DFT results

Task: estimate the DFT-r2SCAN result for tetragonal Be4SiN4 (space group P-4m2).
Answer: heat of formation -1.21 eV atom⁻¹

Q: What does DFT-r2SCAN give for ScZrCN (space group P4/nmm)?
A: The volume per atom is 12.3 Å³/atom.

Task: estimate the DFT-r2SCAN result for La2AlO3N (space group I4mm).
Answer: volumetric mass density 6.71 g/cc, energy relative to the most stable decomposition products 48 meV per atom and cohesive energy 6.59 eV atom⁻¹

Task: estimate the r2SCAN+rVV10 result for 2H-SnS2 (space group P-3m1) (-0.75% biaxial strain in the (0001) plane).
Answer: electron band mass 0.42 m_0